Mo₂O₅ (molybdenum pentoxide) (P1̄); r2SCAN+U; unit cell volume (Z = 2): 216.3 Å³